Within r2SCAN meta-GGA, cubic NbFe2 (space group Fd-3m) is found to have a formation energy of 0.0 eV/atom. Measurements on NbFe2 (P63/mmc) find a formation enthalpy of -11.1 kcal/mol (298 K).
orthorhombic NbNiRh (space group Amm2) was studied in r2SCAN meta-GGA, where its mean Bader charge (Nb) equals 1.29 e, its mean Bader charge (Ni) equals -0.42 e and its mean Bader charge (Rh) equals -0.87 e.